Calculated properties

AcTlSe2 [R-3m] by DFT-HSE06 -> volume of the conventional unit cell (hexagonal axes) 416.0 Å³, number of formula units Z 3